Calculated properties

Calculations on Ba₂PdSn₆ in P-3m1, trigonal with r2SCAN meta-GGA yield a volume of 29 Å³/atom. Calculations on the interface between crystalline Tc₃Pt and amorphous HfO₂, with 7 interfacial O atoms per nm² with r2SCAN with HSE06 band edges (remark: a learned potential made the glass; doubtful) yield a p-SBH of 2.54 eV. With PBEsol+SOC, we obtain for Sr2CrNbO6 in Fm-3m (remark: not the ground state) a largest single-site spin moment (m_max) of 2.625 Bohr magnetons and a largest absolute orbital contribution to an atom's magnetic moment of 0.036 Bohr magnetons. With r2SCAN meta-GGA, we obtain for CuPdAsO₆ in P-31c, trigonal a second-order elastic constant C11 of 333 GPa, a second-order elastic constant C12 of 148 GPa, a second-order elastic constant C13 of 98.5 GPa, a second-order elastic constant C33 of 215 GPa, a second-order elastic constant C44 of 48.6 GPa and a second-order elastic constant C15 of -38.3 GPa.